{"formula": "TaCoSr4O8", "sg": "Cmmm, no. 65", "case": "native oxygen interstitial (O_i)", "xc": "r2SCAN+U", "binding energy of a single interstitial O atom [eV]": -0.30, "relaxation volume of one O interstitial [Å^3]": 10.0, "difference in total cell magnetic moment (with minus without one interstitial O atom) [μB]": 0.00, "magnitude of the volume change on inserting one O atom [Å^3]": 10.02}